* Sn3As2Se6(0001) surface [P-3, no. 147], top layer Sn, then 3 Se: r2SCAN+rVV10 half the trace of the surface stress tensor (tensile positive) 0.1 N/m